Simulation summary

When trizinc dinitride in Ia-3 is calculated with HSE06 + SOC, the undoped conductivity σ divided by scattering time τ at 600 K is 0.00090 ×10¹⁸ per Ω m s and the undoped conductivity σ divided by scattering time τ at 900 K is 0.032 ×10¹⁸ per Ω m s. When Ca3Rh(CN)3 in P63/m is calculated with r2SCAN + SOC (remark: The undoped crystal's own electrons and holes change the coefficient by 10 μV/K or more up to 10¹⁸ per cm³ at 600 K and up to 10¹⁹ at 900 K, and the second set's often at heavier doping and lower temperature too. Those values, of which some even have their sign reversed, hang on the gap, and on giving electrons and holes the same relaxation time. r2SCAN usually makes a gap too narrow. HSE06 gives these bands a gap of 1.29 eV), the undoped conductivity σ divided by scattering time τ at 600 K is 0.0045 ×10¹⁸ per Ω m s and the undoped conductivity σ divided by scattering time τ at 900 K is 0.11 ×10¹⁸ per Ω m s. We ran r2SCAN + SOC on SrIr2B2 in Fddd (remark: The undoped crystal's own electrons and holes change the coefficient by 10 μV/K or more up to 10²¹ per cm³ at 300 K, up to 10²¹ at 600 K and up to 10²¹ at 900 K, and the second set's often at heavier doping and lower temperature too. Those values hang on the overlap, and on giving electrons and holes the same relaxation time. r2SCAN can close a real gap. HSE06 gives these bands no gap) and found that its conductivity-to-relaxation-time ratio (undoped, a direction, 300 K) is 93 ×10¹⁸ per Ω m s, its conductivity-to-relaxation-time ratio (undoped, a direction, 600 K) is 94 ×10¹⁸ per Ω m s, its conductivity-to-relaxation-time ratio (undoped, a direction, 900 K) is 98 ×10¹⁸ per Ω m s, its σbb/τ at zero doping and T = 300 K is 150 ×10¹⁸ per Ω m s, its σbb/τ at zero doping and T = 600 K is 150 ×10¹⁸ per Ω m s and its σbb/τ at zero doping and T = 900 K is 150 ×10¹⁸ per Ω m s. We ran r2SCAN + SOC on Zn2GaO2N in Cmc21 and found that its undoped conductivity σ divided by scattering time τ at 900 K is 0.00057 ×10¹⁸ per Ω m s. When AgHg2InS4 in I-42m is calculated with HSE06 + SOC, the conductivity-to-relaxation-time ratio (undoped, a direction, 600 K) is 0.00067 ×10¹⁸ per Ω m s, the conductivity-to-relaxation-time ratio (undoped, a direction, 900 K) is 0.024 ×10¹⁸ per Ω m s, the c-axis electrical conductivity per relaxation time σ/τ of the undoped material at 600 K is 0.00069 ×10¹⁸ per Ω m s and the c-axis electrical conductivity per relaxation time σ/τ of the undoped material at 900 K is 0.025 ×10¹⁸ per Ω m s. We ran r2SCAN + SOC on CuGa3P2Se2 in P-4m2 (remark: The undoped crystal's own electrons and holes change the coefficient by 10 μV/K or more up to 10¹⁹ per cm³ at 900 K, and the second set's often at heavier doping and lower temperature too. Those values hang on the gap, and on giving electrons and holes the same relaxation time. r2SCAN usually makes a gap too narrow. HSE06 gives these bands a gap of 1.53 eV) and found that its conductivity-to-relaxation-time ratio (undoped, a direction, 600 K) is 0.0022 ×10¹⁸ per Ω m s, its conductivity-to-relaxation-time ratio (undoped, a direction, 900 K) is 0.070 ×10¹⁸ per Ω m s, its c-axis electrical conductivity per relaxation time σ/τ of the undoped material at 600 K is 0.0016 ×10¹⁸ per Ω m s and its c-axis electrical conductivity per relaxation time σ/τ of the undoped material at 900 K is 0.045 ×10¹⁸ per Ω m s. We ran r2SCAN + SOC on MgIn2Se2S2 in R-3m and found that its undoped conductivity σ divided by scattering time τ at 900 K is 0.00048 ×10¹⁸ per Ω m s. When praseodymium pentaphosphide in P21/m is calculated with r2SCAN + SOC (remark: The undoped crystal's own electrons and holes change the coefficient by 10 μV/K or more up to 10¹⁸ per cm³ at 300 K, up to 10²⁰ at 600 K and up to 10²⁰ at 900 K, and the second set's often at heavier doping and lower temperature too. Those values, of which some even have their sign reversed, hang on the gap, and on giving electrons and holes the same relaxation time. r2SCAN usually makes a gap too narrow. In the DFT code and without spin-orbit coupling, HSE06 gives these bands a gap of 0.53 eV), the σ/τ (no doping, third principal direction, T = 300 K) is 0.060 ×10¹⁸ per Ω m s, the σ/τ (no doping, third principal direction, T = 600 K) is 0.67 ×10¹⁸ per Ω m s and the σ/τ (no doping, third principal direction, T = 900 K) is 2.0 ×10¹⁸ per Ω m s.